At the OFR2 level, Mg3CdB8 (space group No. 191) shows a conventional cell volume of 119.2 Å³, a number of formula units Z of 1 and a volume per atom of 9.933 Å³. According to PBE+D3(BJ), TlGaSeTe (space group No. 160) has a unit cell volume (hexagonal axes) of 356.0 Å³ and a number of atoms in the cell of 12. According to GGA-PBEsol, Zr2TiCo3Cu6 (space group Fmmm) has a cell volume of 611.5 Å³, a number of atoms in the cell of 48 and a volume per atom of 12.74 Å³. At the GGA-PBEsol level, nickel monoaluminide (NiAl) (space group No. 194) shows a unit cell volume (Z = 2) of 54.98 Å³. According to GGA-PBEsol, Ga2AlP3 (space group No. 119) has a volume of the conventional unit cell of 242.6 Å³ and a number of atoms in the cell of 12. According to rev-vdW-DF2, Bi4Sb2Te3 (space group No. 164) has a conventional cell volume (Z = 1) of 302.3 Å³. According to LDA, caesium hexafluorosilicate (Cs2SiF6) (space group No. 225) has a unit cell volume (36 atoms) of 630.5 Å³. At the GGA-PBEsol level, Zr2Ir6B (space group No. 225) shows a cell volume (36 atoms) of 518.3 Å³. At the r²SCAN level, CsAu3S2 (space group No. 164) shows a volume of the unit cell of 180.5 Å³ and a number of atoms in the cell of 6. According to r²SCAN, Mg4Al3 (space group No. 191) has a cell volume V of 139.2 Å³, a number of atoms in the cell of 7 and a volume per atom of 19.89 Å³. According to r2SCAN+U, K2Cr3SbO8 (space group No. 2) has a volume of the unit cell of 197.1 Å³, a number of formula units Z of 1 and a volume per atom of 14.08 Å³. According to HSE, In6BAs7 (space group No. 160) has a volume of the conventional unit cell (hexagonal axes, 42 atoms) of 1111 Å³. At the PET-OMat-S (machine-learned potential) level, Cd3HgZn4Te8 (space group R3m) shows a volume of the unit cell (hexagonal axes) of 1582 Å³ and a number of formula units Z of 3. At the vdW-DF-cx level, LaRuIrP2 (space group No. 119) shows a volume of the unit cell of 175.2 Å³ and a number of atoms in the cell of 10. At the GGA-PBEsol level, Sr3ZrHfSnO9 (space group Amm2) shows a unit cell volume (Z = 2) of 412.7 Å³. At the TPSS level, Ge3Si (space group No. 160) shows a unit-cell volume (hexagonal axes) of 273.0 Å³, a number of formula units Z of 3 and a volume per atom of 22.75 Å³. According to GGA-PBE, YH3O3 (space group No. 173) (remark: doubtful) has a unit cell volume (Z = 2) of 123.6 Å³. At the r²SCAN level, Sn5C3 (space group No. 215) shows a conventional cell volume (8 atoms) of 162.7 Å³ and a volume per atom of 20.34 Å³. At the r²SCAN level, ScIrSb (space group F-43m) shows a cell volume V of 251.2 Å³ and a number of atoms in the cell of 12. According to LDA, SrMgCuSi2 (space group No. 119) has a cell volume of 186.0 Å³, a number of atoms in the cell of 10 and a volume per atom of 18.60 Å³. At the r2SCAN+D4 level, As2Te3 (space group P21/c) shows a unit cell volume (20 atoms) of 627.6 Å³. At the r²SCAN level, Ta3Cr2Be12C10 (space group P4/mmm) shows a unit cell volume of 218.7 Å³, a number of formula units Z of 1 and a volume per atom of 8.100 Å³. At the r²SCAN level, KHoS2 (space group No. 166) (remark: not the ground state) shows a cell volume V (hexagonal axes) of 307.6 Å³ and a number of formula units Z of 3. According to r²SCAN, paraelectric lithium tantalate has a unit cell volume (hexagonal axes) of 319.1 Å³ and a number of formula units Z of 6.